Compound, Symmetry, System, Functional, Remark, Work function φ [eV]
B4La2Rh5(1 1 1) slab, Fmmm, "top layer La, then B", r2SCAN meta-GGA, -, 2.69
Al4NiRu3(0 0 1) slab, Pmmm, "top layer RuAl, then Al", r2SCAN meta-GGA, -, 4.80
CaNbPd6, Fm-3m, (110) surface, DFT (PBEsol), -, 4.02
AlTa(1 0 0) slab, Cmmm, -, r2SCAN meta-GGA, -, 4.17
FeSi64, P-43m, "(110) surface, ending in FeSi16 over 16 Si", r2SCAN meta-GGA, -, 4.80
BiHfTe, -, two-dimensional (2D) nanosheet, SG4, doubtful, 4.53
Nd3Pt7Sb4, C2/m, "(100) surface, ending in NdPtSb over Sb", r2SCAN meta-GGA, -, 3.88
Fe6Ge4Zr(0001) slab, R-3m, -, r2SCAN meta-GGA, -, 5.20